Calculated properties

* tetragonal Fe3CoPt4 (110) surface (P4/mmm, no. 123), 9.5 Å thick film: WC E_vac − E_F 4.7 eV
* tetragonal Gd5Au2Sb (101) surface (I4/mcm, no. 140), Gd termination above Gd and Gd: r2SCAN E_vac − E_F 3.0 eV
* hexagonal Zr2Co12P7 (12-31) surface (P-6, no. 174), P termination above CoP: r2SCAN E_vac − E_F 4.5 eV
* orthorhombic Y2Rh2CuSi3 (011) surface (Amm2, no. 38), half a plane of Y termination above Y, Rh, Si and Si: r2SCAN E_vac − E_F 2.6 eV
* monoclinic VP4 (001) surface (C2/c, no. 15), 8.1 Å thick film: r2SCAN+rVV10 E_vac − E_F 5.2 eV
* tetragonal Mo2MnB2 (301) surface (P4/mbm, no. 127): r2SCAN+rVV10 E_vac − E_F 4.5 eV
* Zr3Os4Al (R-3m), (10-10) surface: r2SCAN E_vac − E_F 3.9 eV
* hexagonal CaAgBi (10-12) surface (P6_3mc, no. 186), half a plane of Ag termination above Bi and 2 Ca: r2SCAN+rVV10 E_vac − E_F 3.2 eV